Simulation summary

1. V₃O₄ (I4₁/amd): r²SCAN cell volume 299.9 Å³, number of formula units Z 4
2. Fe₂La₂GeSi₃ (Amm2): r²SCAN cell volume (16 atoms) 305.8 Å³
3. Mn₃B₄ (C2/m): GGA-PBEsol cell volume (Z = 2) 108.1 Å³, volume per atom 7.719 Å³
4. InCsSe (P4/nmm): SCAN cell volume (Z = 2) 229.9 Å³, volume per atom 38.32 Å³
5. α-quartz germanium(IV) oxide (P3₁21): revPBE cell volume (9 atoms) 131.4 Å³, volume per atom 14.60 Å³
6. AgMgP (F4̄3m): PET-OMAD-S (machine-learned potential) cell volume 220.8 Å³, number of atoms in the cell 12, volume per atom 18.40 Å³
7. lanthanum scandium oxide (I4/mcm): GGA-PBEsol cell volume 259.2 Å³, number of formula units Z 4
8. CdPr₃N (Pm3̄m): r²SCAN cell volume 131.2 Å³, number of atoms in the cell 5
9. Mn₂Rb₂OSe₂ (I4/mmm): r²SCAN cell volume 324.0 Å³, number of atoms in the cell 14
10. Sn₂ZnSr (Cmcm): GGA-PBEsol cell volume (16 atoms) 426.1 Å³
11. Au₂Pd (Cmcm): PET-OMat-S (machine-learned potential) cell volume (Z = 4) 203.7 Å³
12. Al₈NiCuMo₂ (P4/mmm): r²SCAN cell volume 207.6 Å³, number of formula units Z 1
13. TiGe₆NbMoF₂₄ (P1): r2SCAN+U+rVV10 cell volume 476.5 Å³, number of atoms in the cell 33
14. HgAg₂GeTeSe₃ (Cm): r2SCAN+rVV10 cell volume (16 atoms) 435.2 Å³
15. Hf5CuSn3 (P63/mcm): r²SCAN cell volume 366.5 Å³, number of formula units Z 2, volume per atom 20.36 Å³
16. Al₄InRh₅ (P4/mmm): MACE-MPA-0 (machine-learned potential) cell volume 142.5 Å³, number of formula units Z 1
17. AlNaSiS₄ (I4̄): vdW-DF-C09 cell volume 317.8 Å³, number of formula units Z 2
18. Ga6P4SbAs (C222): PET-OMAD-S (machine-learned potential) cell volume (24 atoms) 522.4 Å³
19. hexagonal YH3O3 (P63/m): DFT-LDA cell volume (Z = 2) 112.2 Å³
20. TiSi3O8 (C2/m): SevenNet-0+D3(BJ) (machine-learned potential) cell volume (24 atoms) 204.2 Å³
21. AlNi₅Co (I4mm): GGA-PBEsol cell volume (Z = 2) 150.7 Å³
22. ordered AlP₀.₅As₀.₅ (R3m): PET-OMat-S (machine-learned potential) cell volume (hexagonal axes) 266.0 Å³, number of atoms in the cell 12, volume per atom 22.16 Å³
23. MgAuIn (F-43m): MACE-MPA-0 (machine-learned potential) cell volume (12 atoms) 280.5 Å³
24. PtAu (Pm-3m): PBE+rVV10L cell volume 33.10 Å³, number of atoms in the cell 2